Compound & Theory & Remark & Result \\
\hline
P63/mmc MoSe2(0001) on Pnma TaVO5(101) & r2SCAN+rVV10 & - & interfacial work of separation 0.15 J/m^2; minimum distance across the interface d_min 2.87 Å; dipole potential step across the interface -1.07 eV \\
cubic Fe (110)/tetragonal NbP (001) interface & r2SCAN+rVV10 & - & interfacial work of separation 4.51 J/m^2 \\
cubic YSe (100)/cubic NdPt2 (100) interface & r2SCAN+rVV10 & - & interfacial work of separation 2.03 J/m^2; minimum distance across the interface d_min 2.83 Å; interfacial contact potential -1.13 eV \\
hexagonal Ru2B3 (10-12)/monoclinic Bi2O3 (010) interface & r2SCAN+rVV10 & this method failed a lab check: work of separation & interfacial work of separation 1.42 J/m^2 \\
hexagonal WC (11-20)/cubic Ni (111) interface & r2SCAN+rVV10 & - & interfacial work of separation 4.63 J/m^2; minimum distance across the interface d_min 1.89 Å; interfacial contact potential -0.256 eV \\
I-42d CuGaSe2(110) on P-4m2 Ga2AsP(112) [zincblende (110)], fit 2 & r2SCAN+rVV10 & - & interfacial work of separation 1.45 J/m^2; closest atomic contact across the interface 2.21 Å; potential energy step across the interfacial dipole layer 0.05 eV \\
P21/c Ba3As14(010) on I-42d CuInSe2(110) & r2SCAN+rVV10 & - & interfacial work of separation 0.437 J/m^2; minimum distance across the interface d_min 2.42 Å; dipole potential step across the interface -0.810 eV \\
tetragonal Pd4S (110)/cubic AlSb (110) interface & r2SCAN+rVV10 & this method failed a lab check: work of separation & interfacial work of separation 3.05 J/m^2 \\
rhombohedral AlF3 (01-12)/rhombohedral BaSiF6 (10-10) interface & r2SCAN+rVV10 & - & interfacial work of separation 0.69 J/m^2; minimum distance across the interface d_min 1.85 Å; dipole potential step across the interface 1.88 eV \\
cubic YPt3 (111)/cubic SrCl2 (111) interface & r2SCAN+rVV10 & this method failed a lab check: work of separation & interfacial work of separation 0.56 J/m^2 \\
rhombohedral RhF3 (10-14)/cubic CdS (110) interface & r2SCAN+rVV10 & - & interfacial work of separation 1.54 J/m^2; minimum distance across the interface d_min 2.17 Å; dipole potential step across the interface 1.20 eV \\
cubic ScAl3 (100)/cubic NbN (100) interface & r2SCAN+rVV10 & - & interfacial work of separation 1.92 J/m^2; minimum distance across the interface d_min 2.19 Å; interfacial contact potential 0.58 eV \\
orthorhombic Cu3AsS4 (010)/hexagonal MoTe2 (0001) interface & r2SCAN+rVV10 & - & interfacial work of separation 0.36 J/m^2; minimum distance across the interface d_min 2.92 Å; dipole potential step across the interface 0.51 eV \\
cubic Pt (110)/cubic PtSn2 (110) interface & r2SCAN+rVV10 & - & interfacial work of separation 3.11 J/m^2; minimum distance across the interface d_min 2.54 Å; interfacial contact potential 0.918 eV \\
Pm-3m TiTc(100) on Im-3m Mo(100), fit 4 & r2SCAN+rVV10 & - & interfacial work of separation 8.23 J/m^2; minimum distance across the interface d_min 2.67 Å; interfacial contact potential 0.205 eV \\
tetragonal MgF2 (110)/cubic LaAlO3 (110) interface & r2SCAN+rVV10 & - & interfacial work of separation 1.32 J/m^2; minimum distance across the interface d_min 1.84 Å; dipole potential step across the interface 0.80 eV \\
tetragonal BaMoO4 (001)/tetragonal Cu2WS4 (001) interface & r2SCAN+rVV10 & - & interfacial work of separation 0.37 J/m^2; minimum distance across the interface d_min 3.04 Å; dipole potential step across the interface 0.28 eV \\
hexagonal LiO (10-10)/cubic ZnSe (110) interface & r2SCAN+rVV10 & - & interfacial work of separation 0.176 J/m^2; minimum distance across the interface d_min 2.66 Å; dipole potential step across the interface -0.338 eV \\
tetragonal SrCu2O2 (101)/tetragonal CuGaS2 (101) interface & r2SCAN+rVV10 & - & interfacial work of separation 1.55 J/m^2; minimum distance across the interface d_min 1.85 Å; dipole potential step across the interface -2.67 eV \\
orthorhombic VB (010)/cubic InSb (100) interface & r2SCAN+rVV10 & this method failed a lab check: work of separation & interfacial work of separation 2.92 J/m^2 \\
Pm-3m MgAu(111) on R-3m Bi2Te3(0001) & r2SCAN+rVV10 & this method failed a lab check: work of separation & interfacial work of separation 0.756 J/m^2 \\
cubic ZnTe (110)/tetragonal TeO2 (101) interface & r2SCAN+rVV10 & - & interfacial work of separation 0.264 J/m^2; minimum distance across the interface d_min 1.94 Å; dipole potential step across the interface 0.587 eV \\
In (101) bonded to CaWO4 (001) & r2SCAN+rVV10 & this method failed a lab check: a work of adhesion's change between two substrates & interfacial work of separation 0.330 J/m^2; Wad (capped at 2γ_metal) 0.328 J/m^2; equilibrium wetting angle θeq 111 degrees \\
tetragonal Ta2B (101)/rhombohedral GeSb2Te4 (0001) interface & r2SCAN+rVV10 & this method failed a lab check: work of separation & interfacial work of separation 2.21 J/m^2 \\